AgCd2InSe4 (space group Pmn21), temperature: 300, carriers: electrons, doping: 19
functional: r2SCAN's bands with HSE06's correction to the gap (without spin-orbit coupling)
theoretical E_CBM − E_VBM of the bands used: 1.30 eV